Computed values

At the DFT-r2SCAN level, tetragonal Y$_{2}$Cu$_{2}$O$_{2}$TeSe (#99) shows a cell volume V (Z = 1) of 139.8 Å³. According to DFT-r2SCAN, Li2OsNbO6 (R3) has a cell volume V (hexagonal axes) of 307.5 Å³ and a number of atoms in the cell of 30. At the rev-vdW-DF2 level, trigonal NbWS$_{3}$Se (#156) shows a cell volume V of 115.2 Å³ and a number of formula units Z of 1. According to GFN1-xTB (tight binding), monoclinic Ti$_{6}$C$_{5}$S (#12) has a cell volume V of 257.1 Å³, a number of atoms in the cell of 24 and a volume per atom of 10.71 Å³. According to revPBE, rock salt calcium sulfide (#225) has a cell volume V of 191.3 Å³, a number of formula units Z of 4 and a volume per atom of 23.91 Å³. At the DFT-r2SCAN level, monoclinic Ni$_{5}$O$_{3}$(OH)$_{4}$ (#5) shows a cell volume V of 262.7 Å³, a number of atoms in the cell of 32 and a volume per atom of 8.210 Å³. According to PET-OMat-S (machine-learned potential), cubic ruthenium silicide RuSi$_{2}$ (#225) has a cell volume V of 183.1 Å³ and a number of formula units Z of 4. At the DFT-r2SCAN level, rhombohedral cesium iron gold oxide Cs$_{2}$Fe$_{2}$AuO$_{3}$ (#155) shows a cell volume V (hexagonal axes) of 547.4 Å³ and a number of formula units Z of 3. According to vdW-DF3-opt2, trigonal Mg-Y-Ni-Ga compound MgYNi$_{2}$Ga$_{2}$ (#164) has a cell volume V (Z = 1) of 98.45 Å³. According to DFT-r2SCAN, monoclinic rubidium niobium oxide RbNb$_{5}$O$_{13}$ (#13) has a cell volume V (38 atoms) of 523.3 Å³. According to r2SCAN+rVV10, Cd3Al2Se6 (R3) has a cell volume V (hexagonal axes) of 895.3 Å³, a number of atoms in the cell of 33 and a volume per atom of 27.13 Å³. According to r2SCAN+rVV10, monoclinic ArFeF$_{4}$ (#14) has a cell volume V (Z = 2) of 197.6 Å³ and a volume per atom of 16.47 Å³. According to DFT-r2SCAN, LiTaS2 (P21/m) has a cell volume V of 128.9 Å³ and a number of atoms in the cell of 8. At the DFT-r2SCAN level, triclinic Sm$_{3}$(BO$_{3}$)S$_{3}$ (#2) shows a cell volume V of 349.0 Å³ and a number of formula units Z of 2. According to AM05+SOC, cubic Mg-Ag-Sn compound MgAgSn (#216) has a cell volume V of 268.0 Å³ and a number of formula units Z of 4. According to DFT-r2SCAN, orthorhombic tantalum rhenium molybdenum phosphide Ta$_{2}$ReMoP$_{4}$ (#25) has a cell volume V (8 atoms) of 119.5 Å³.